rhombohedral BaSiF<sub>6</sub> (R-3m) | r2SCAN | pressure derivative of the band gap 108 meV/GPa | computed ∂E<sub>g</sub>/∂(ln V) -6.74 eV | computed change in the smallest direct energy gap per unit volumetric strain -6.74 eV | hydrostatic bulk modulus 62.3 GPa